Calculated properties

| Formula | Space group | Case | Functional | Remark | Result | lab value |
|---|---|---|---|---|---|---|
| Cu₆Sc₃InMg₂ | Immm | - | DFT-HSE06 | - | ΔH_f -0.3 eV/atom | - |
| UAg₃I₂Cl₆ | C2/m | - | r2SCAN+U | - | electron density-of-states effective mass 12 m0; electron effective density of states (Nc) at 300 K 1.1e+21 cm^-3; energy offset of the next same-spin conduction band 0.00 eV; spin splitting between the conduction band edges 0.50 eV; m_h 1.6 m0; hole density-of-states effective mass 1.5 m0 | - |
| PdScP | F4̄3m | - | WC | - | lowest zone-centre optic mode frequency (negative when imaginary) 228.9 cm^-1 | - |
| LiZn(CO₃)(OH) | Pmn2₁ | neutral Va_Zn, Zn-rich | DFT-r2SCAN | - | energy of formation with atoms fixed at their unrelaxed positions 7.26 eV | - |
| ZrBa₄O₆ | R3̄c | - | an optimally tuned hybrid with spin-orbit coupling | - | calculated energy gap 5.2 eV | - |
| C₂H₁₀Ce₂F₁₀N₂ | C2/c | neutral Va_C, C-rich | r2SCAN+rVV10 | - | change in total magnetization 0.0 μB | - |
| PtGeSe | Pca21 | - | r2SCAN's bands fitted to HSE06's (with spin-orbit coupling) | - | HSE06+SOC band gap of the bands used 0.91 eV | - |
| CuInS₂(103) [I4̄2d]/AgAlS₂(103) [I4̄2d] | - | - | r2SCAN+rVV10 | not checked against measurements | hole barrier from the film into the substrate 1.00 eV; electron barrier from the substrate into the film -1.17 eV | - |
| CuGePS | R3m | Ge_Cu | r2SCAN with HSE06 band edges | further charges may be stable | E(+2/+3) - E_VBM 0.02 eV; E_CBM - E(+2/+3) 0.62 eV; E(+1/+2) - E_VBM 0.06 eV; E_CBM - E(+1/+2) 0.58 eV; E(0/+1) - E_VBM 0.62 eV; E_CBM - E(0/+1) 0.03 eV | - |
| Zn3Sb2 | R-3c | - | DFT-r2SCAN | - | crystallographic density D_x 6.572 g/cm3; ⟨d_NN⟩ 2.672 angstrom; lattice parameter a 6.736 angstrom; c-axis length 16.96 angstrom; shortest Zn–X distance (X any atom) 2.672 angstrom | Zn3Sb2 (phase not stated): density = 6.327 g/cm³ (specific gravity) |
| Bi₂Pd₃P | Cmc2₁ | Hᵢ | DFT-r2SCAN | - | binding energy of an extra hydrogen atom to the host lattice -0.48 eV; effective volume of one added hydrogen atom 28.4 Å3; H-induced change in net cell magnetic moment (one atom added) 0.00 μB | - |
| C4H7Al3FN2O12P3 | P-1 | - | r2SCAN+rVV10 | - | F 2p electron count per atom (filled states) 5.7; occupied F 2p band center relative to the valence band maximum -3.41 eV | - |
| Mo₂Zn₃O₉ | P2₁/m | Va_O, 2e (0.34, 0.25, 0.74) | r2SCAN with HSE06 band edges | further charges may be stable | ZPL energy for hole capture by the 0 charge state 2.57 eV; Franck–Condon shift for hole capture at charge 0 1.95 eV | - |
| ScTlTe₂ | R3̄m | - | r2SCAN+rVV10 | - | energy above hull (E_hull) 0.0 meV per atom; cohesive energy per atom 3.97 eV/atom; crystallographic density D_x 6.73 g/cm3; ΔH_f (incl. SOC) -1.040 eV/atom | - |
| ZrRh3Si2 | C2/m | - | DFT-r2SCAN | - | average net Bader charge per Zr atom 1.80 e; average net Bader charge per Rh atom -1.04 e; average net Bader charge per Si atom 0.66 e | - |
| Sr2HfNbS6 | P4/mmm | - | DFT-r2SCAN | - | crystallographic density D_x 4.532 g/cm3; ⟨d_NN⟩ 2.641 angstrom; lattice parameter a 4.890 angstrom; c-axis length 9.792 angstrom; average distance from the S site to its 2 nearest neighbors 2.446 angstrom | - |
| MoMn₂Se₄ | P1 | - | DFT-r2SCAN | - | N_3d(E_F) of Mn in states/(eV·Mn atom) 0.30; N_4d(E_F) of Mo in states/(eV·Mo atom) 0.48; N_4p(E_F) of Se in states/(eV·Se atom) 0.13 | - |
| Cu4HfSe4 | I-42m | at 300 K | DFT-r2SCAN | - | ω at 50% κ_ph accumulation 30 cm^-1; ω at 90% κ_ph accumulation 68 cm^-1 | - |
| ScNaSi₂O₆ pyroxene | - | - | DFT-r2SCAN | - | calculated energy gap 5.6 eV | - |
| ordered CeTe₀.₅Se₁.₅ | Pma2 | - | r2SCAN+rVV10 | - | J_s 0.15 T; spin polarization at the Fermi level 6 % | - |
| Sc6As2TeS3 | C2/m | - | DFT-r2SCAN | - | stiffness coefficient c44 84.2 GPa; stiffness coefficient c55 51.2 GPa; stiffness coefficient c66 47.3 GPa; stiffness coefficient c15 15.6 GPa; stiffness coefficient c25 -11.0 GPa; stiffness coefficient c35 -9.6 GPa | - |
| SrPdAu4In | I-4m2 | - | DFT-r2SCAN | - | ε_2^inter(0.5 eV) 21; ε_2^inter(0.75 eV) 33; ε_2^inter(1 eV) 43; ε_2^inter(1.25 eV) 44; ε_2^inter(1.5 eV) 36; ε_2^inter(2 eV) 16 | - |
| Ca₂MnO₆H₆ | P2₁/c | - | r2SCAN+U | - | shear modulus 28 GPa; modulus of elasticity in tension 72 GPa | - |
| BaCdP₂O₇ (barium cadmium diphosphate) | P1̄ | - | DFT-r2SCAN | - | electron density-of-states effective mass 0.57 m0; electron effective density of states (Nc) at 300 K 1.1e+19 cm^-3; splitting between the lowest and second-lowest conduction bands 1.66 eV; m_h 7.9 m0; hole density-of-states effective mass 9.6 m0; valence-band effective DOS at 300 K 7.5e+20 cm^-3 | - |